Hf3Pt3Sb4 (I-43d), element: Sb; a learned potential, harmonic, at constant volume, on a structure that the potential relaxed and DFT didn't; harmonic heat capacity at 298 K by a learned potential: 241 J/(mol K)
rutile GeO2 (P42/mnm), at 12 GPa; PET-OMAD-S (machine-learned potential); lowest optical phonon at the zone centre (negative if imaginary): 90.26 cm⁻¹; mean linear thermal expansion coefficient at 300 K: 3.882 10⁻⁶/K; thermal expansion coefficient across the c axis at 300 K: 5.164 10⁻⁶/K; thermal expansion coefficient along the c axis at 300 K: 1.317 10⁻⁶/K; mean Grüneisen parameter at 300 K: 1.052; heat capacity at constant pressure at 300 K: 50.40 J/(mol K) [observed: GeO2 (rutile, P42/mnm) at ambient pressure: linear thermal expansion coefficient = 1.7 10⁻⁶/K (along c, 298 K), Grüneisen parameter = 1.166 (293 K, thermal, from Hill average bulk modulus, ultrasonic pulse); GeO2 (tetragonal, P42/mnm) at ambient pressure: linear thermal expansion coefficient = 4.51 10⁻⁶/K (300 K, directional average), linear thermal expansion coefficient = 7.01 10⁻⁶/K (in the basal plane, 300 K), heat capacity = 50.166 J/(mol K) (298 K)]
Rb6TeSe2 (Immm); DFT-PBEsol; mean electronic relative permittivity: 3.459; mean linear thermal expansion coefficient at 300 K: 28.60 10⁻⁶/K; mean Grüneisen parameter at 300 K: 1.347; heat capacity at constant pressure at 300 K: 229.77 J/(mol K); entropy at 298.15 K: 479.16 J/(mol K); long-wavelength refractive index (mean over directions): 1.860
ScIr2P2 (P-3m1); PBEsol, quasi-harmonic to first order, at constant pressure, with the electrons' part, if any; heat capacity at constant pressure at 300 K by PBEsol: 114.0 J/(mol K)
ScICl (C2/m); a learned potential, harmonic, at constant volume, on a structure that the potential relaxed and DFT didn't; harmonic heat capacity at 298 K by a learned potential: 70.8 J/(mol K)
Li2Be2O3 (C2/m); PBEsol, harmonic; ratio of the lowest phonon gap's upper edge to its lower (1 if there is no gap) by PBEsol: 1; zero-point energy by PBEsol: 95.0 meV per atom; vibrational entropy at 298 K by PBEsol: 77.7 J/(mol K); harmonic heat capacity at 298 K by PBEsol: 108.5 J/(mol K)
Mg2ZnF6 (P321); r2SCAN, harmonic; ratio of the lowest phonon gap's upper edge to its lower (1 if there is no gap) by r2SCAN: 1; zero-point energy by r2SCAN: 56.1 meV per atom; vibrational entropy at 298 K by r2SCAN: 183.6 J/(mol K)
SrAg2SnSe4 (I222), element: Sr; a learned potential, harmonic, at constant volume, on a structure that the potential relaxed and DFT didn't; harmonic heat capacity at 298 K by a learned potential: 192.8 J/(mol K)
LaYAg2Te4 (P-3m1), element: Ag; PBEsol, harmonic, at constant volume; harmonic heat capacity at 298 K by PBEsol: 196.0 J/(mol K)
VPdAu (Pnma); a learned potential, quasi-harmonic to first order, at constant pressure, on a structure that the potential relaxed and DFT didn't; heat capacity at constant pressure at 300 K by a learned potential: 72.6 J/(mol K)
hexagonal-diamond Ge, at 1.5 GPa; DFT-PBEsol; entropy at 298.15 K: 32.12 J/(mol K) [observed: Ge (phase not stated) at ambient pressure: standard entropy = 7.432 cal/(mol K) (298 K, crystalline)]
DyMg4CuAg4 (P4mm); PBEsol, quasi-harmonic to first order, at constant pressure, with the electrons' part, if any; heat capacity at constant pressure at 300 K by PBEsol: 250 J/(mol K)
CsCl-type YTl; DFT-PBEsol; mean linear thermal expansion coefficient at 300 K: 16.71 10⁻⁶/K; mean Grüneisen parameter at 300 K: 1.934; heat capacity at constant pressure at 300 K: 51.38 J/(mol K); entropy at 298.15 K: 99.12 J/(mol K)
Na2CN2 (I4/mmm); a learned potential, harmonic, at constant volume, on a structure that the potential relaxed and DFT didn't; harmonic heat capacity at 298 K by a learned potential: 91.5 J/(mol K)
NbSeBr (R3m); a learned potential, harmonic, at constant volume, on a structure that the potential relaxed and DFT didn't; harmonic heat capacity at 298 K by a learned potential: 69.3 J/(mol K)
LiLuO2 (I41/amd); r2SCAN, harmonic, at constant volume; harmonic heat capacity at 298 K by r2SCAN: 82.0 J/(mol K)
CdZnSSe (P3m1); PET-OMAD-S (machine-learned potential); entropy at 298.15 K: 148.60 J/(mol K)
CsRaBiThO6 (F-43m); r2SCAN, harmonic; ratio of the lowest phonon gap's upper edge to its lower (1 if there is no gap) by r2SCAN: 1.17; zero-point energy by r2SCAN: 45.3 meV per atom; vibrational entropy at 298 K by r2SCAN: 290 J/(mol K)
Mn2Ge (P-62m); a learned potential, harmonic, on a structure that the potential relaxed and DFT didn't; ratio of the lowest phonon gap's upper edge to its lower (1 if there is no gap) by a learned potential: 1.05; zero-point energy by a learned potential: 35.1 meV per atom; vibrational entropy at 298 K by a learned potential: 90.3 J/(mol K)
Ba2NF (R-3m), temperature: 300; self-consistent phonons (a learned potential corrected by PBEsol, on DFT's structure as the potential relaxed it when warm); vibrational entropy at 300 K by SCPH in a potential corrected to PBEsol: 153.2 J/(mol K); temperature from which it is stable by SCPH in a potential corrected to PBEsol: 0.0 K
Zr4CN3 (P4/mmm), temperature: 300; PET-OMAD, anharmonic (SCPH), at 300 K, on a structure that the potential relaxed and DFT didn't; volume at 300 K by SCPH in a learned potential: 12.12 Å³ per atom; vibrational entropy at 300 K by SCPH in a learned potential: 148.0 J/(mol K)
ordered KLiTe0.5S0.5 (Imma); DFT-PBEsol; mean electronic relative permittivity: 4.195; mean linear thermal expansion coefficient at 300 K: 32.35 10⁻⁶/K; mean Grüneisen parameter at 300 K: 1.404; heat capacity at constant pressure at 300 K: 72.06 J/(mol K); entropy at 298.15 K: 104.13 J/(mol K); long-wavelength refractive index (mean over directions): 2.048
khatyrkite (Al2Cu), at 3 GPa; DFT-PBEsol; lowest optical phonon at the zone centre (negative if imaginary): 149.7 cm⁻¹; mean linear thermal expansion coefficient at 300 K: 13.06 10⁻⁶/K; thermal expansion coefficient across the c axis at 300 K: 10.59 10⁻⁶/K; thermal expansion coefficient along the c axis at 300 K: 18.02 10⁻⁶/K; mean Grüneisen parameter at 300 K: 1.770; heat capacity at constant pressure at 300 K: 70.05 J/(mol K) [observed: Al2Cu (I4/mcm) at ambient pressure: linear thermal expansion coefficient = 16.1 10⁻⁶/K, heat capacity = 73.56 J/(mol K) (290 to 373 K, mean over 17-100 C)]
Ca3B2AsH9 (P21); a learned potential, harmonic, on a structure that the potential relaxed and DFT didn't; ratio of the lowest phonon gap's upper edge to its lower (1 if there is no gap) by a learned potential: 1.04; zero-point energy by a learned potential: 165.2 meV per atom; vibrational entropy at 298 K by a learned potential: 219 J/(mol K)